cadmium fluoride (111)/silica(110) [I-42d] heterojunction; r²SCAN+rVV10 with HSE06 band edges; valence-band edge of CdF2 above that of SiO2: -1.00 eV; conduction-band edge of CdF2 above that of SiO2: -3.60 eV
Bi2GeTe4(0001)/rhombohedral molybdenum disulfide (0001) heterojunction; r²SCAN+rVV10 with HSE06 band edges; valence-band edge of Bi2GeTe4 above that of MoS2: 0.547 eV; conduction-band edge of Bi2GeTe4 above that of MoS2: -0.521 eV